Calculated properties

According to rev-vdW-DF2, pyrochroite H₂MnO₂ [P3̄m1] (remark: not the ground state) has a total magnetic moment of 5.0 μB/formula unit.
According to DFT-LDA, LiMnSeTe [Cm] has a magnetic moment per formula unit of 0.00 μB.
According to r2SCAN+rVV10, B₂AsP [Pmc2₁] has a magnetic moment of 0.00 μB per formula unit.
According to r2SCAN+rVV10, Al14As3P11 [P3] has a net magnetic moment of 0.00 μB/formula unit.